Computed values

compound, symmetry, theory, result
La3Co2Ni7, "R-3m, rhombohedral", r2SCAN + SOC, anisotropy constant K 0.91 MJ/m³; MAE 0.51 meV per magnetic atom
GaAl2CrS6, "C2/c, monoclinic", r2SCAN + SOC, anisotropy constant K 0.014 MJ/m³; MAE 0.017 meV per magnetic atom; total spin magnetisation (μ₀M_spin) 0.18 T
MgV2Rh3, "P4/mmm, tetragonal", r2SCAN + SOC, anisotropy constant K 0.23 MJ/m³; MAE 0.060 meV per magnetic atom
Mo3FeB3, "Cmcm, orthorhombic", r2SCAN + SOC, anisotropy constant K 0.87 MJ/m³; MAE 0.39 meV per magnetic atom; magnetic anisotropy field HK 8.1 T; magnetic hardness parameter κ 3.90; BH_max limit 14 kJ/m³; total spin magnetisation (μ₀M_spin) 0.27 T
TiCoIrGa, F-43m, r2SCAN + SOC, anisotropy constant K 0.15 MJ/m³; MAE 0.052 meV per magnetic atom
Ta8Fe, I4/mmm, r2SCAN + SOC, anisotropy constant K -1.28 MJ/m³; MAE -1.2 meV per magnetic atom
VOF, "Pnma, orthorhombic", r2SCAN + SOC, anisotropy constant K 0.12 MJ/m³; MAE 0.023 meV per magnetic atom; total spin magnetisation (μ₀M_spin) 0.78 T
TaFeCoGa, F-43m, r2SCAN + SOC, anisotropy constant K -1.65 MJ/m³; MAE -0.27 meV per magnetic atom
Ti2FeNiPd2Al2, "P-4m2, tetragonal", r2SCAN + SOC, anisotropy constant K 0.073 MJ/m³; MAE 0.050 meV per magnetic atom
MnAlCl5, "C2/c, monoclinic", r2SCAN + SOC, anisotropy constant K 0.0067 MJ/m³; MAE 0.0076 meV per magnetic atom
K3Ni2O4, "P2_1/m, monoclinic", r2SCAN + SOC, anisotropy constant K 0.15 MJ/m³; MAE 0.14 meV per magnetic atom; total spin magnetisation (μ₀M_spin) 0.08 T
Ta2MnAl3, "R-3m, rhombohedral", r2SCAN + SOC, anisotropy constant K -10.0 MJ/m³; MAE -5.7 meV per magnetic atom
MnPdSi, "Pnma, orthorhombic", r2SCAN + SOC, anisotropy constant K 0.22 MJ/m³; MAE 0.058 meV per magnetic atom; magnetic anisotropy field HK 0.62 T; magnetic hardness parameter κ 0.59; BH_max limit 159 kJ/m³; total spin magnetisation (μ₀M_spin) 0.89 T
C28H26Mn2N4O10, "P-1, triclinic", r2SCAN + SOC, anisotropy constant K 0.019 MJ/m³; MAE 0.039 meV per magnetic atom; total spin magnetisation (μ₀M_spin) 0.18 T
VPd5Zn, "P4/mmm, tetragonal", r2SCAN + SOC, anisotropy constant K 0.072 MJ/m³; MAE 0.048 meV per magnetic atom
MnGe2F6, "C2/c, monoclinic", r2SCAN + SOC, anisotropy constant K 0.048 MJ/m³; MAE 0.040 meV per magnetic atom; total spin magnetisation (μ₀M_spin) 0.43 T
Na3Ni2FeO6, "C2/m, monoclinic", r2SCAN + SOC, anisotropy constant K 0.013 MJ/m³; MAE 0.0034 meV per magnetic atom
Ca2RhO4, "Cmmm, orthorhombic", r2SCAN + SOC, anisotropy constant K 9.57 MJ/m³; MAE 5.9 meV per magnetic atom
V3WTe7Se, "R3m, rhombohedral", r2SCAN + SOC, anisotropy constant K -1.70 MJ/m³; MAE -1.1 meV per magnetic atom
ScZrCr4, I-4m2, r2SCAN + SOC, anisotropy constant K -0.60 MJ/m³; MAE -0.096 meV per magnetic atom
CrPS4, "C2/m, monoclinic", r2SCAN + SOC, anisotropy constant K 0.024 MJ/m³; MAE 0.018 meV per magnetic atom
FePd3Au, C2/c, r2SCAN + SOC, anisotropy constant K 0.45 MJ/m³; magnetic hardness parameter κ 1.19; BH_max limit 79 kJ/m³; total spin magnetisation (μ₀M_spin) 0.63 T
LiFeAs2O7, "C2, monoclinic", r2SCAN + SOC, anisotropy constant K 0.057 MJ/m³; MAE 0.046 meV per magnetic atom
FeVSe2, "P-4m2, tetragonal", r2SCAN + SOC, anisotropy constant K -0.048 MJ/m³; MAE -0.012 meV per magnetic atom; total spin magnetisation (μ₀M_spin) 0.14 T